Computed values

AgPrSn (P6$_{3}$mc) was studied in HSE, where its electrical conductivity per relaxation time σ/τ of the undoped material at 300 K equals 55 ×10¹⁸ per Ω m s, its electrical conductivity per relaxation time σ/τ of the undoped material at 600 K equals 56 ×10¹⁸ per Ω m s and its electrical conductivity per relaxation time σ/τ of the undoped material at 900 K equals 58 ×10¹⁸ per Ω m s.